Simulation summary

S3 Sr1 Y2 (space group P-3m1, #164) by MS-B86bl -> N(E) within ~0.2 eV of E_F 0.317 states/eV per atom
(010)-oriented Nb1 Ta4 Ti2 surface (space group P-1, #2), 12.2 Å thick film by HSE12s -> N(E) within ~0.2 eV of E_F 1.018 states/eV per atom